First-principles data

mercury cadmium sulfide (HgCd₂S₃) (Cmc2₁), La(Hg) center by r2SCAN+rVV10 with HSE06 band edges -> charge-state transition level (+/0) referenced to the VBM 1.60 eV, charge-state transition level (+/0) under the CBM 0.01 eV
Zn₂GeSiN₄ (I4̄), Al(Ge) center by r2SCAN with HSE06 band edges (remark: further charges may be stable) -> charge-state transition level (0/-) referenced to the VBM 0.58 eV, charge-state transition level (0/-) under the CBM 3.42 eV
Ba₂AsSe₃Br (Pnma), v(Se) center, site 8d at 0.21 0.0 0.42 by r2SCAN+rVV10 with HSE06 band edges (remark: further charges may be stable) -> charge-state transition level (2+/+) referenced to the VBM 0.59 eV, charge-state transition level (2+/+) under the CBM 2.00 eV, charge-state transition level (+/0) referenced to the VBM 0.92 eV, charge-state transition level (+/0) under the CBM 1.67 eV
BaHfSi3O9 (P-6c2), Si vacancy by r2SCAN with HSE06 band edges -> charge-state transition level (2+/+) referenced to the VBM 1.18 eV, charge-state transition level (2+/+) under the CBM 5.30 eV, charge-state transition level (+/0) referenced to the VBM 1.48 eV, charge-state transition level (+/0) under the CBM 5.00 eV, charge-state transition level (0/-) referenced to the VBM 2.63 eV, charge-state transition level (0/-) under the CBM 3.85 eV